Simulation summary

According to r2SCAN, cubic perovskite SrCrO₃ (Pm3̄m, #221) has an energy above hull (E_hull) of 23 meV per atom, a cohesive energy (E_coh) of 5.44 eV/atom, a D(EF) of 0.45 per eV per atom, a band-structure Sommerfeld coefficient γ_band of 5.25 mJ/(mol K²) and a ρ_calc of 5.63 g/cm^3.

At the r2SCAN+U level, CuRhO₃ (Cmmm, #65) shows an energy above hull (E_hull) of 70 meV per atom, a D(EF) of 0.50 per eV per atom, a band-structure Sommerfeld coefficient γ_band of 5.85 mJ/(mol K²) and a ρ_calc of 6.83 g/cm^3.